Computed values

With G0W0@r²SCAN (with r²SCAN's spin-orbit coupling added), we obtain for orthorhombic In₂YN₃ (Cmc2₁) a theoretical G0W0+SOC direct band gap of 2.26 eV and a theoretical offset of the smallest direct gap above the band gap in G0W0 with SOC of 0.03 eV.